Computed values

orthorhombic Cs2GeClBr3 in Immm, no. 71 | r2SCAN (remark: doubtful) | reflectance at 589 nm 16.69 % | imaginary part of the refractive index at 589 nm 0.548
rhombohedral ZnAl2SnO6 in R3, no. 146 | HSE06+BSE | reflectance at 589 nm 10.63 % | RI at 589 nm 1.967
4H-ZnS in P63mc, +0.5% biaxial strain in the (11-20) plane | G0W0+BSE | reflectance at 589 nm 19.20 % | RI at 589 nm 2.560 [observed: unstrained ZnS (phase not stated): refractive index = 2.37 (mean index)]